Simulation summary

With r2SCAN, we obtain for MgRh4Zn2Ga (space group P4/mmm) an elastic constant C11 of 309 GPa, an elastic constant C12 of 100 GPa, an elastic constant C13 of 133 GPa, an elastic constant C33 of 262 GPa, an elastic constant C44 of 103 GPa and an elastic constant C66 of 68.4 GPa.
Calculations on V2Fe (space group P-3m1, trigonal) with r2SCAN yield an elastic constant C11 of 222 GPa, an elastic constant C12 of 63.2 GPa, an elastic constant C13 of 65.5 GPa, an elastic constant C33 of 215 GPa, an elastic constant C44 of 83.5 GPa and an elastic constant C14 of 9.0 GPa.
Calculations on WPdPt4 (space group Pmmm) with r2SCAN yield an elastic constant C44 of 127 GPa, an elastic constant C55 of 61.0 GPa and an elastic constant C66 of 129 GPa.
Calculations on Gd2CoSi2 (space group C2/m, monoclinic) with r2SCAN yield an elastic constant C44 of 74.4 GPa, an elastic constant C55 of 56.6 GPa, an elastic constant C66 of 74.5 GPa, an elastic constant C15 of -16.4 GPa, an elastic constant C25 of 7.7 GPa and an elastic constant C35 of 3.1 GPa.
With r²SCAN+rVV10, we obtain for Ba2PdBi5 (space group I4mm, tetragonal) an elastic constant C11 of 60.4 GPa, an elastic constant C12 of 38.2 GPa, an elastic constant C13 of 20.8 GPa, an elastic constant C33 of 47.1 GPa, an elastic constant C44 of 16.5 GPa and an elastic constant C66 of 6.2 GPa.
With r2SCAN, we obtain for W2Co3Si (space group P63/mmc) an elastic constant C11 of 569 GPa, an elastic constant C12 of 173 GPa, an elastic constant C33 of 535 GPa and an elastic constant C44 of 157 GPa.
With r2SCAN, we obtain for Hf2ON2 (space group P1, triclinic) an elastic constant C24 of 0.1 GPa, an elastic constant C25 of 1.6 GPa, an elastic constant C26 of -8.6 GPa, an elastic constant C34 of 1.8 GPa, an elastic constant C35 of 1.8 GPa and an elastic constant C36 of 5.3 GPa.
Calculations on Ba2ZnHfTe5 (space group Cmc21) with r²SCAN+rVV10 yield an elastic constant C11 of 78.4 GPa, an elastic constant C12 of 21.3 GPa, an elastic constant C13 of 27.5 GPa, an elastic constant C22 of 43.8 GPa, an elastic constant C23 of 25.6 GPa and an elastic constant C33 of 51.0 GPa.
With r2SCAN, we obtain for CaLa3In12 (space group P4/mmm) an elastic constant C11 of 83.3 GPa, an elastic constant C12 of 35.7 GPa, an elastic constant C13 of 35.2 GPa, an elastic constant C33 of 81.5 GPa, an elastic constant C44 of 32.2 GPa and an elastic constant C66 of 29.7 GPa.
Calculations on Ba2GeBiAs (space group P21/m, monoclinic) with r²SCAN+rVV10 yield an elastic constant C44 of 15.6 GPa, an elastic constant C55 of 5.3 GPa, an elastic constant C66 of 10.5 GPa, an elastic constant C15 of -0.3 GPa, an elastic constant C25 of 0.4 GPa and an elastic constant C35 of 1.6 GPa.
Calculations on LaFeC2 (space group P41) with r2SCAN yield an elastic constant C11 of 237 GPa, an elastic constant C12 of 87.9 GPa, an elastic constant C13 of 68.2 GPa, an elastic constant C33 of 312 GPa, an elastic constant C44 of 76.5 GPa and an elastic constant C66 of 78.8 GPa.
Calculations on LiAgF4 (space group C2/c, monoclinic) with r2SCAN yield an elastic constant C11 of 83.8 GPa, an elastic constant C12 of 22.3 GPa, an elastic constant C13 of 35.1 GPa, an elastic constant C22 of 46.0 GPa, an elastic constant C23 of 32.6 GPa and an elastic constant C33 of 84.3 GPa.
Calculations on YTe2 (space group P4/nmm, tetragonal) with r²SCAN+rVV10 yield an elastic constant C11 of 97.4 GPa, an elastic constant C12 of 66.0 GPa, an elastic constant C13 of 32.6 GPa, an elastic constant C33 of 125 GPa, an elastic constant C44 of 29.0 GPa and an elastic constant C66 of 26.9 GPa.
With r2SCAN, we obtain for Mg8Ag2Sn (space group Imm2, orthorhombic) an elastic constant C44 of 19.5 GPa, an elastic constant C55 of 24.5 GPa and an elastic constant C66 of 18.9 GPa.
Calculations on Mo2O3F (space group Cmcm, orthorhombic) with r²SCAN+U yield an elastic constant C44 of 64.1 GPa, an elastic constant C55 of 81.5 GPa and an elastic constant C66 of 19.2 GPa.
Calculations on Ba3Pb2(BO3)3Br (space group C2221, orthorhombic) with r2SCAN yield an elastic constant C11 of 76.1 GPa, an elastic constant C12 of 31.4 GPa, an elastic constant C13 of 43.5 GPa, an elastic constant C22 of 84.0 GPa, an elastic constant C23 of 39.1 GPa and an elastic constant C33 of 87.2 GPa.